Computed values

## monoclinic CsRbHOI [Cm]
GGA-PBEsol results
mean distance from the I site to its first shell of neighbours: 2.920 Å